[PET-MAD-S 1.6 (machine-learned potential)] tetragonal CdP2: unit cell volume (24 atoms) = 560.8 Å³
[r2SCAN+D3(BJ)] monoclinic Te3 Zr1 (P2_1/m, monoclinic): conventional cell volume (Z = 2) = 234.5 Å³
[MEAM (force field)] tetragonal Co4 Cr3 Fe1 (I4/mmm, tetragonal): unit cell volume (Z = 2) = 181.4 Å³
[MACE-MPA-0 (machine-learned potential)] rhombohedral Cu1 Ga1 Se2 (R-3m, rhombohedral): unit cell volume (hexagonal axes, 12 atoms) = 281.0 Å³
[PET-OMAD-S (machine-learned potential)] D1a MoNi4: volume of the conventional unit cell = 112.4 Å³, number of formula units Z = 2, volume per atom = 11.24 Å³
[r2SCAN+D4] rhombohedral Al4 As2 O11 (R32, rhombohedral): volume of the unit cell (hexagonal axes) = 521.7 Å³, number of atoms in the cell = 51
[MACE-MPA-0 (machine-learned potential)] rhombohedral Mn2 Ni1 O6 Sn1 (R3, rhombohedral) (remark: not the ground state): unit-cell volume (hexagonal axes) = 331.9 Å³, number of atoms in the cell = 30
[SevenNet-l3i5 (machine-learned potential)] hexagonal Mn1 Ni1 P1 (P-62m, hexagonal): cell volume (9 atoms) = 102.6 Å³, volume per atom = 11.40 Å³
[HSE06] cubic Cu1 Rh1 Sn1 Ti1 (F-43m, cubic): cell volume (16 atoms) = 244.4 Å³
[PBEsol] TaTiNb4Ge4 (P4/m): conventional cell volume = 162.0 Å³, number of atoms in the cell = 10
[r2SCAN] monoclinic Am1 Mg1 O6 Si2 (C2/c, monoclinic): conventional cell volume (40 atoms) = 467.2 Å³
[r2SCAN] cubic Co1 Si1 Ta1 (F-43m, cubic): cell volume (Z = 4) = 175.0 Å³, volume per atom = 14.58 Å³
[r2SCAN] tetragonal Ba2 Bi1 O6 Ta1 (P4/mmm, tetragonal): unit-cell volume (10 atoms) = 158.4 Å³, volume per atom = 15.84 Å³
[PBEsol] HgZn3Te2Se2 (Cm): unit-cell volume (16 atoms) = 426.3 Å³
[PBEsol] orthorhombic B3 Ir1 Nb1 (Cmcm, orthorhombic): cell volume (20 atoms) = 189.3 Å³
[SevenNet-l3i5 (machine-learned potential)] rhombohedral Co1 H6 Lu1 (R-3m, rhombohedral): unit-cell volume (hexagonal axes) = 169.0 Å³, number of formula units Z = 3, volume per atom = 7.043 Å³
[HSE12] tetragonal Ag1 Cu1 Pb1 Se4 Zn1 (I-4, tetragonal): unit-cell volume = 408.8 Å³, number of formula units Z = 2
[HSE06] trigonal Cd2 Hg1 S2 Te1 (P3m1, trigonal): conventional cell volume (6 atoms) = 171.9 Å³
[r2SCAN] tetragonal InTe (I4/mcm, tetragonal): unit cell volume = 533.0 Å³, number of atoms in the cell = 16
[r2SCAN] rhombohedral Al1 Nb2 Pt4 Ti1 (R-3m, rhombohedral): volume of the unit cell (hexagonal axes) = 384.7 Å³, number of formula units Z = 3
[r2SCAN] InAlSb2 (P3m1): unit-cell volume (12 atoms) = 386.8 Å³, volume per atom = 32.23 Å³
[r2SCAN] orthorhombic Co3 Cu1 Y3 (Cmcm, orthorhombic): volume of the unit cell = 524.2 Å³, number of formula units Z = 4, volume per atom = 18.72 Å³
[r2SCAN+rVV10] monoclinic Ag1 Br8 K1 La2 (P2/m, monoclinic): cell volume V (12 atoms) = 424.9 Å³
[MACE-MPA-0 (machine-learned potential)] Li5ZrNAs2 (P4/mmm): unit cell volume = 136.4 Å³, number of formula units Z = 1